Computed values

* Co2NiCu (space group No. 11), uniaxial [100] strain of +1.5%: DFT-PBEsol density of states N(E) averaged over approximately EF ± 0.2 eV 1.056 states/eV per atom, spin polarisation in the vicinity of the Fermi level -68.00 %, largest atomic spin magnetic moment 1.663 μ_B, strain-induced change in total energy 1.932 meV atom⁻¹, stress along the uniaxial loading direction (positive for tension) 3.795 GPa
* W2Ga3Al4 (space group No. 12): DFT-r2SCAN average Bader volume per W atom 25.6 Å³, average Bader volume per Ga atom 15.8 Å³, average Bader volume per Al atom 9.2 Å³
* SrZnSbF (space group No. 129): DFT-r2SCAN bulk modulus K 51 GPa
* Mg2GeS4 (space group Pnma), Ge vacancy, in the growth that favours it most: r2SCAN with HSE06 band edges (remark: further charges may be stable) midgap formation energy 2.36 eV
* Mg2In2Se3Te2 (space group No. 164): r2SCAN+D3(BJ) volume per atom 28.1 Å³ per atom
* Ti4Pt2Ga5 (space group No. 10): DFT-r2SCAN net magnetization 0.00 Bohr magnetons per atom
* Sc2Ni3Rh (space group No. 166): DFT-r2SCAN average Bader volume per Sc atom 10.8 Å³, average Bader volume per Ni atom 14.4 Å³, average Bader volume per Rh atom 19.7 Å³
* phenakite-type Li2BeF4: DFT-r2SCAN elastic constant C11 76.5 GPa, elastic constant C12 45.1 GPa, elastic constant C13 35.2 GPa, elastic constant C33 104 GPa, elastic constant C44 16.7 GPa, elastic constant C14 0.6 GPa
* MnZn2 (space group I4/mmm): DFT-r2SCAN calculated band-gap energy 0.00 eV
* Ti2Mo2C3 (space group No. 166), neutral V_Mo defect, 28-atom supercell, elemental reference states: r2SCAN+D3(BJ)-ATM defect formation enthalpy ΔHf 4.29 eV
* YCo12B6 (space group No. 166): DFT-r2SCAN ΔHf -0.25 eV atom⁻¹
* CsTlUBr6 (space group No. 163): r2SCAN+U electron DOS mass mde 16 mₑ, effective density of states in the conduction band at room temperature 1.7e+21 cm^-3, gap to the next-higher conduction band in the same spin channel 0.00 eV, separation between the spin-up and spin-down conduction band minima 0.98 eV, hole effective mass mp* 5.9 mₑ, valence-band density-of-states effective mass 3.4 mₑ
* Ba2AsSe3Br (space group No. 62), Sn_As defect: r2SCAN+rVV10 with HSE06 band edges number of unpaired electrons in the +1 charge state 0.00, number of unpaired electrons in the 0 charge state 1, number of unpaired electrons in the -1 charge state 0.00
* Ba2LaRhO6 (space group No. 225): DFT-r2SCAN net magnetization 0.20 Bohr magnetons per atom
* CsNaPaBr6 (space group No. 163): r2SCAN+rVV10 shifted to the HSE06 gap direct absorption onset at α = 1 μm⁻¹ 4.77 eV, calculated absorption onset relative to the band gap 1.38 eV, direct absorption onset at α = 10 μm⁻¹ 5.91 eV, optical absorption coefficient for vertical transitions at a wavelength of 589 nm 0.00 per μm, ideal solar cell efficiency for a 0.5 μm thick absorber with direct absorption only 0.1 %
* SrCa3O4 (space group No. 221): DFT-HSE06 net magnetization 0.00 Bohr magnetons per atom